Task: estimate the r2SCAN+rVV10 result for cubic CuI(110) deposited on ZnTe(110) (remark: not checked against measurements).
Answer: valence offset (film less substrate) 0.43 eV and conduction offset (film less substrate) 0.38 eV

Task: estimate the r2SCAN+rVV10 with HSE06 band edges result for Fm-3m BaTe(100) on R-3m MgCN2(01-12).
Answer: valence offset (film less substrate) 1.44 eV and conduction offset (film less substrate) -1.55 eV

Q: What does r2SCAN with HSE06 band edges give for a F-on-S substitution in CdBeS2 in I-42d (remark: further charges may be stable)?
A: The transition level above valence band (+1/-1) is 2.25 eV and the transition level below conduction band (+1/-1) is 1.27 eV.

Q: What does r2SCAN+U give for MgFe2SnO6 in R3?
A: The electron density of states mass is 7.7 m_e, the effective density of conduction states at 300 K is 5.4e+20 per cm³, the distance to the next conduction band of its spin is 0.04 eV, the distance to the conduction bottom of the other spin is 0.03 eV, the hole mass is 2.9 m_e and the hole density of states mass is 3.2 m_e.